First-principles data

Crystal, Space group, Functional, Result
potassium copper chloride K2Cu2Cl5, Ima2, r2SCAN+U+rVV10, minimum copper–chlorine bond distance d_min 2.25 Å; minimum potassium–chlorine bond distance d_min 3.01 Å
CrPTeS3, C2/m, r2SCAN+rVV10, minimum phosphorus–sulfur bond distance d_min 2.03 Å; minimum chromium–sulfur bond distance d_min 2.39 Å; minimum phosphorus–tellurium bond distance d_min 2.49 Å
rubidium protactinium plutonium sulfide Rb4Pa3PuS12, Im-3m, r2SCAN+rVV10, minimum plutonium–sulfur bond distance d_min 2.60 Å; minimum protactinium–sulfur bond distance d_min 2.61 Å; minimum rubidium–sulfur bond distance d_min 3.69 Å
lanthanum nickel copper arsenide LaNiCuAs2, I-4m2, r2SCAN, minimum copper–arsenic bond distance d_min 2.39 Å; minimum nickel–arsenic bond distance d_min 2.39 Å; minimum lanthanum–arsenic bond distance d_min 3.23 Å
PaOAt2, R3m, r2SCAN+rVV10, minimum protactinium–oxygen bond distance d_min 2.27 Å; minimum protactinium–astatine bond distance d_min 3.36 Å
copper zinc germanide Cu8Zn2Ge, C2/m, r2SCAN, dNN(Cu–Cu) 2.50 Å; minimum copper–zinc bond distance d_min 2.50 Å; minimum copper–germanium bond distance d_min 2.54 Å
HfAu intermetallic, P4/nmm, r2SCAN, minimum hafnium–gold bond distance d_min 2.85 Å
NbFeRu2, Fm-3m, r2SCAN, minimum iron–ruthenium bond distance d_min 2.66 Å; minimum niobium–ruthenium bond distance d_min 2.66 Å
rubidium copper oxide Rb3Cu5O4, P2_1/c, r2SCAN, minimum copper–oxygen bond distance d_min 1.80 Å; minimum rubidium–oxygen bond distance d_min 2.77 Å
BaSrRhCu intermetallic, R3m, r2SCAN+rVV10, minimum rhodium–copper bond distance d_min 2.48 Å; minimum strontium–copper bond distance d_min 3.13 Å; minimum barium–rhodium bond distance d_min 3.22 Å
C20H26FNO2, P1, r2SCAN+rVV10, minimum carbon–hydrogen bond distance d_min 1.08 Å; minimum carbon–nitrogen bond distance d_min 1.15 Å; minimum carbon–oxygen bond distance d_min 1.20 Å; minimum carbon–fluorine bond distance d_min 1.38 Å; dNN(C–C) 1.39 Å
YI2Cl, C2/m, r2SCAN+rVV10, minimum yttrium–chlorine bond distance d_min 2.65 Å; minimum yttrium–iodine bond distance d_min 3.02 Å
CaLa3S4, Pm-3m, r2SCAN+rVV10, minimum calcium–sulfur bond distance d_min 2.92 Å; minimum lanthanum–sulfur bond distance d_min 2.92 Å
Sr2La2MgMnO8, C2/m, r2SCAN+U, minimum manganese–oxygen bond distance d_min 1.83 Å; minimum magnesium–oxygen bond distance d_min 1.92 Å; minimum lanthanum–oxygen bond distance d_min 2.33 Å; minimum strontium–oxygen bond distance d_min 2.51 Å
C15H13ClI2N2O3, P-1, r2SCAN+rVV10, minimum carbon–chlorine bond distance d_min 1.74 Å; minimum carbon–iodine bond distance d_min 2.09 Å
Sc2Zn5Sn, Cmcm, r2SCAN, dNN(Zn–Zn) 2.44 Å; minimum zinc–tin bond distance d_min 2.57 Å; minimum scandium–zinc bond distance d_min 2.90 Å; minimum scandium–tin bond distance d_min 3.10 Å
calcium yttrium silver sulfide CaYAgS3, Cmcm, r2SCAN, minimum silver–sulfur bond distance d_min 2.48 Å; minimum yttrium–sulfur bond distance d_min 2.77 Å; minimum calcium–sulfur bond distance d_min 2.83 Å
LaMgRhSn2 intermetallic, P4/nmm, r2SCAN, minimum rhodium–tin bond distance d_min 2.60 Å; minimum magnesium–tin bond distance d_min 2.94 Å; minimum lanthanum–tin bond distance d_min 3.47 Å
Zr5Bi intermetallic, P-62m, r2SCAN, dNN(Zr–Zr) 3.09 Å; minimum zirconium–bismuth bond distance d_min 3.16 Å
Ca3YMg4 intermetallic, P4/mmm, r2SCAN, minimum yttrium–magnesium bond distance d_min 3.32 Å; minimum calcium–magnesium bond distance d_min 3.42 Å
Ca4Mg2Ag5, Ibam, r2SCAN, dNN(Ag–Ag) 2.92 Å; minimum calcium–silver bond distance d_min 2.92 Å; minimum magnesium–silver bond distance d_min 2.92 Å; dNN(Mg–Mg) 2.92 Å
Ba3H2As4O14, C2/c, r2SCAN, minimum hydrogen–oxygen bond distance d_min 1.00 Å; minimum arsenic–oxygen bond distance d_min 1.65 Å; minimum barium–oxygen bond distance d_min 2.66 Å
zirconium nickel silicide Zr2Ni3Si, P6_3/mmc, r2SCAN, minimum nickel–silicon bond distance d_min 2.42 Å; minimum zirconium–nickel bond distance d_min 2.76 Å
Mg4Rh3Ag intermetallic, R-3m, r2SCAN, minimum magnesium–rhodium bond distance d_min 2.62 Å; minimum magnesium–silver bond distance d_min 2.74 Å